Simulation summary

Q: What does r2SCAN+rVV10 give for BiMoO3 (space group P1)?
A: The unit cell volume is 1230 Å³, the number of atoms in the cell is 80 and the volume per atom is 15.38 Å³.

Q: What does r2SCAN+rVV10 give for Cs2NpPuSe4 (space group P2/m)?
A: The cell volume (8 atoms) is 270.5 Å³.